Computed values

Calculations on MnHf2Te2 (I4/mmm) with r²SCAN+rVV10 yield a computed Eg of 0.00 eV.